First-principles data

Crystal  Symmetry  Functional  Result
rhombohedral InSbTe3  R3m  LDA  unit cell volume (hexagonal axes) 455.7 Å³; number of formula units Z 3
monoclinic Tl2N2O3S3  Pm  PBEsol  conventional cell volume (10 atoms) 195.9 Å³
AgInTe2  I-42d  HSEsol  volume of the conventional unit cell (16 atoms) 525.1 Å³; volume per atom 32.82 Å³
orthorhombic Hf2Rh3Ir3  Pmmm  r2SCAN  unit cell volume 121.3 Å³; number of atoms in the cell 8
rhombohedral ZnO  R3m  r2SCAN  conventional cell volume (hexagonal axes, Z = 9) 212.4 Å³
tetragonal BaPtIn2Ge  I4mm  r2SCAN  volume of the conventional unit cell 250.1 Å³; number of atoms in the cell 10
ThPb  P4/mmm  r2SCAN  unit cell volume (2 atoms) 60.22 Å³
tetragonal NaTl2YCl6  I4/m  r2SCAN  unit cell volume 574.8 Å³; number of atoms in the cell 20
HoNi4B  P6/mmm  r2SCAN  conventional cell volume (Z = 2) 144.0 Å³
rhombohedral Cu3Mn3S8  R-3m  r2SCAN  unit cell volume (hexagonal axes) 708.5 Å³; number of formula units Z 3
cubic BiCl3  Pm-3m  r2SCAN  volume of the unit cell 156.9 Å³; number of formula units Z 1
tetragonal GdZn2Al2  I4/mmm  HSE06  unit cell volume 187.6 Å³; number of atoms in the cell 10
tetragonal InGaAl2N4  P-42m  r2SCAN  cell volume V 94.69 Å³; number of atoms in the cell 8
Cd2Zn8Se7STe2  C2  Stillinger-Weber (force field)  volume of the unit cell 980.7 Å³; number of formula units Z 2
orthorhombic Al4NP2As  Pmm2  GFN1-xTB (tight binding)  cell volume (Z = 1) 151.1 Å³
RbCrH3  P63/mmc  r2SCAN  unit cell volume (Z = 2) 166.0 Å³; volume per atom 16.60 Å³
monoclinic Ag2ZnSnS3Se  Cm  vdW-DF3-opt1  volume of the unit cell (16 atoms) 371.7 Å³
C14 ScMn2  P63/mmc  PBEsol  unit-cell volume 160.2 Å³; number of formula units Z 4; volume per atom 13.35 Å³
Al2AsSb  R3m  PET-OMat-S+D3(BJ) (machine-learned potential)  volume of the unit cell (hexagonal axes) 310.5 Å³; number of formula units Z 3; volume per atom 25.88 Å³
monoclinic Y3Ag2Ga  C2/m  r2SCAN  cell volume V 282.6 Å³; number of atoms in the cell 12
orthorhombic TaNbCTe  Imm2  PET-MAD-S 1.6 (machine-learned potential)  volume of the unit cell (8 atoms) 132.4 Å³; volume per atom 16.55 Å³
monoclinic Y2Ru2Sn2C  C2/m  r2SCAN  cell volume 280.1 Å³; number of atoms in the cell 14
tetragonal La2Mn2GeSi  P4mm  r2SCAN  unit-cell volume 134.9 Å³; number of atoms in the cell 6
monoclinic K2MnI6  P2_1/c  r2SCAN+rVV10  cell volume 668.9 Å³; number of formula units Z 2
monoclinic Zr2GeSi3N8  C2/m  LDA  unit cell volume 288.3 Å³; number of atoms in the cell 28; volume per atom 10.30 Å³
monoclinic CdGa4Sb4Se  Cm  r2SCAN  cell volume V (Z = 2) 577.5 Å³
monoclinic LaAlSe2  Pm  r2SCAN  unit-cell volume (Z = 1) 99.72 Å³
trigonal HfNbSe2Te2  P-3m1  optB88-vdW  unit cell volume (Z = 1) 158.4 Å³
Rb3OBr  Pm-3m  r2SCAN  unit-cell volume (Z = 1) 165.3 Å³
rhombohedral Zr3O  R-3c  PBE  cell volume (hexagonal axes) 433.4 Å³; number of formula units Z 6
orthorhombic ZrPtGe  Pnma  r2SCAN  unit cell volume (12 atoms) 205.6 Å³; volume per atom 17.13 Å³
wilhelmkleinite (ZnFe2(AsO4)2(OH)2)  -  r2SCAN+U  unit-cell volume 376.0 Å³; number of formula units Z 2; volume per atom 11.06 Å³